CaYNi2Si4 (Amm2) by r²SCAN (remark: metallic, and in good metals electrons carry most of the heat) => bulk-to-shear modulus ratio 1.71, longitudinal sound velocity v_L 6.72 km/s, v_t 3.85 km/s, average acoustic velocity 4.28 km/s, θ_D 502 K, minimum lattice thermal conductivity 1.2 W/m-K
BiScMoO6 (P-31c) by r²SCAN => bulk-to-shear modulus ratio 2.14, longitudinal sound velocity v_L 6.02 km/s, v_t 3.23 km/s, average acoustic velocity 3.61 km/s, θ_D 455 K, minimum lattice thermal conductivity 1.2 W/m-K
KC3O4N5 (P21/c) by r²SCAN => bulk-to-shear modulus ratio 2.24, longitudinal sound velocity v_L 3.25 km/s, v_t 1.72 km/s, average acoustic velocity 1.92 km/s, θ_D 244 K, minimum lattice thermal conductivity 0.67 W/m-K
CaLaIr4Ga4 (P4/mmm) by r²SCAN (remark: metallic, and in good metals electrons carry most of the heat) => bulk-to-shear modulus ratio 2.27, longitudinal sound velocity v_L 4.21 km/s, v_t 2.21 km/s, average acoustic velocity 2.48 km/s, θ_D 279 K, minimum lattice thermal conductivity 0.69 W/m-K
Al2Cu2Hf2NiPt (#115) by r²SCAN (remark: metallic, and in good metals electrons carry most of the heat) => bulk-to-shear modulus ratio 3.80, longitudinal sound velocity v_L 4.53 km/s, v_t 2.00 km/s, average acoustic velocity 2.26 km/s, θ_D 273 K, minimum lattice thermal conductivity 0.78 W/m-K
SrMgNi(PO4)2 (P-1) by r²SCAN+U => bulk-to-shear modulus ratio 1.84, longitudinal sound velocity v_L 6.00 km/s, v_t 3.37 km/s, average acoustic velocity 3.75 km/s, θ_D 492 K, minimum lattice thermal conductivity 1.4 W/m-K
Te5Tm2 (#63) by r²SCAN+rVV10 (remark: metallic, and in good metals electrons carry most of the heat) => bulk-to-shear modulus ratio 2.00, longitudinal sound velocity v_L 3.29 km/s, v_t 1.80 km/s, average acoustic velocity 2.01 km/s, θ_D 196 K, minimum lattice thermal conductivity 0.41 W/m-K
RhRuZr2 (#123) by r²SCAN (remark: metallic, and in good metals electrons carry most of the heat) => bulk-to-shear modulus ratio 3.76, longitudinal sound velocity v_L 5.18 km/s, v_t 2.30 km/s, average acoustic velocity 2.59 km/s, θ_D 298 K, minimum lattice thermal conductivity 0.81 W/m-K
Ca2Cr2N3 (C2/m) by r²SCAN (remark: metallic, and in good metals electrons carry most of the heat) => bulk-to-shear modulus ratio 1.73, longitudinal sound velocity v_L 7.10 km/s, v_t 4.06 km/s, average acoustic velocity 4.51 km/s, θ_D 567 K, minimum lattice thermal conductivity 1.5 W/m-K
ordered Zr4.5Ti0.5In (#123) by r²SCAN (remark: metallic, and in good metals electrons carry most of the heat) => bulk-to-shear modulus ratio 2.03, longitudinal sound velocity v_L 4.89 km/s, v_t 2.67 km/s, average acoustic velocity 2.98 km/s, θ_D 315 K, minimum lattice thermal conductivity 0.72 W/m-K
LaP2S6Tl (#14) by r²SCAN+rVV10 => bulk-to-shear modulus ratio 2.35, longitudinal sound velocity v_L 3.42 km/s, v_t 1.78 km/s, average acoustic velocity 1.99 km/s, θ_D 205 K, minimum lattice thermal conductivity 0.47 W/m-K
iron vanadate (#2) by r²SCAN+U+rVV10 => bulk-to-shear modulus ratio 1.86, longitudinal sound velocity v_L 6.27 km/s, v_t 3.51 km/s, average acoustic velocity 3.90 km/s, θ_D 513 K, minimum lattice thermal conductivity 1.4 W/m-K